Computed values

r2SCAN+rVV10 run on Al2SbP (space group I-42d) (remark: without LO-TO splitting) finished: highest zone-center phonon = 423 cm-1
r²SCAN run on KAcSeTe (space group R3m) finished: lattice constant a = 4.706 Å, lattice constant c = 23.82 Å, density = 5.154 g/cm³, mean distance to the nearest neighbour = 3.276 Å